DFT results

GeHf2Ni6 [P-3m1] | DFT (r2SCAN) | unit cell volume (Z = 1): 117.5 Å³